## Ti<sub>2</sub>Ni (space group I4/mmm, No. 139), +1.2% (001) biaxial strain
HISS results
lowest optical phonon at the zone centre (negative if imaginary): 167.3 cm⁻¹

## InSe (space group I4/mmm)
r²SCAN results
reflectance (450 nm): 46 %
reflectance (550 nm): 50 %
reflectance (633 nm): 46 %
reflectance (650 nm): 46 %